Computed values

[DFT-r2SCAN] HfZrNi [Fmmm, No. 69]: width of hyperbolic range = 0.00 eV, mean interband ε2 from 800 to 2500 nm = 64
[DFT-r2SCAN] LaNi5Ga2 [Immm, No. 71]: width of hyperbolic range = 0.00 eV, mean interband ε2 from 800 to 2500 nm = 43